Simulation summary

Sn(100) on TiN(001) (rock salt structure)
functional: r2SCAN+rVV10
W_sep: 1.03 J/m²
work of adhesion (capped at twice the metal surface energy): 1.03 J/m²
equilibrium wetting angle θeq: 43 degrees
vertical distance across the interface: 2.87 angstrom